First-principles data

With GGA-PBEsol, we obtain for Lu4Co4Tl3Ga (space group Pmm2, orthorhombic) a unit-cell volume (Z = 1) of 227.2 Å³ and a volume per atom of 18.93 Å³. Calculations on B33 ZrNi (space group Cmcm, orthorhombic) with PET-OMat-S (machine-learned potential) yield a unit-cell volume (8 atoms) of 133.5 Å³. Calculations on TiReSe4 (space group P2_1/m, monoclinic) with PBE+D3(BJ) yield a unit-cell volume (Z = 2) of 243.2 Å³. With SevenNet-0+D3(BJ) (machine-learned potential), we obtain for Cd2Hg2SeTe3 (space group Cm, monoclinic) a unit-cell volume of 537.4 Å³ and a number of atoms in the cell of 16. With GGA-PBE, we obtain for Sc2Zn3Al (space group R-3m, rhombohedral) a unit-cell volume (hexagonal axes, 54 atoms) of 931.5 Å³. Calculations on tetragonal perovskite SrSnO3 with r²SCAN yield a unit-cell volume (20 atoms) of 265.0 Å³ and a volume per atom of 13.25 Å³. With r²SCAN, we obtain for Fe2Pd4Au3 (space group C2/m, monoclinic) a unit-cell volume (Z = 2) of 275.4 Å³ and a volume per atom of 15.30 Å³. With r²SCAN, we obtain for BiCu3S3 (space group R3m, rhombohedral) a unit-cell volume (hexagonal axes) of 387.0 Å³ and a number of atoms in the cell of 21. With PET-MAD-S 1.6 (machine-learned potential), we obtain for TiZrSn2Sb2 (space group P4mm) a unit-cell volume of 137.8 Å³ and a number of formula units Z of 1. Calculations on V4Pd (space group Fmmm) with r²SCAN yield a unit-cell volume of 271.2 Å³, a number of atoms in the cell of 20 and a volume per atom of 13.56 Å³. Calculations on Ag2CdBr4 (space group I-42m, tetragonal) with r²SCAN+rVV10 yield a unit-cell volume of 423.8 Å³ and a number of formula units Z of 2. With r²SCAN+rVV10, we obtain for Cs2VCl4F2 (space group C2/m, monoclinic) a unit-cell volume (18 atoms) of 492.8 Å³. Calculations on Cu2CdGeS3Se (space group Cm, monoclinic) with HSE yield a unit-cell volume (Z = 2) of 334.1 Å³. Calculations on PbSnS2 (space group Cm, monoclinic) with r²SCAN+rVV10 yield a unit-cell volume of 209.2 Å³ and a number of formula units Z of 2. With r²SCAN+U+rVV10, we obtain for NiSO3·6H2O (space group R3, rhombohedral) a unit-cell volume (hexagonal axes) of 590.0 Å³, a number of formula units Z of 3 and a volume per atom of 8.550 Å³. With r²SCAN+D3(BJ)+SOC, we obtain for Na5NpO6 (space group C2/m, monoclinic) a unit-cell volume (24 atoms) of 299.8 Å³. With GGA-PBEsol, we obtain for HfNi2Ga (space group Fm-3m) a unit-cell volume (16 atoms) of 215.3 Å³ and a volume per atom of 13.46 Å³. Calculations on Y5Ge2O12 (space group C2/m, monoclinic) with SOGGA yield a unit-cell volume of 473.8 Å³ and a number of formula units Z of 2. Calculations on La4Pd4ZnSn3 (space group Pm) with PET-MAD-S 1.6 (machine-learned potential) yield a unit-cell volume of 287.2 Å³ and a number of atoms in the cell of 12. Calculations on Sn3Si (space group P222_1, orthorhombic) with r²SCAN yield a unit-cell volume of 2489 Å³, a number of formula units Z of 20 and a volume per atom of 31.11 Å³. Calculations on Ba7HgTe6 (space group C2/m) with GGA-PBE yield a unit-cell volume (28 atoms) of 1236 Å³. With r²SCAN, we obtain for La3Au (space group Cmcm, orthorhombic) a unit-cell volume of 514.4 Å³, a number of formula units Z of 4 and a volume per atom of 32.15 Å³. With HSE, we obtain for CuAg3Si2Se6 (space group P1) a unit-cell volume (Z = 1) of 287.8 Å³. Calculations on Zr3In2C2Bi2 (space group R-3m) with r²SCAN+rVV10 yield a unit-cell volume (hexagonal axes, 27 atoms) of 579.1 Å³ and a volume per atom of 21.45 Å³.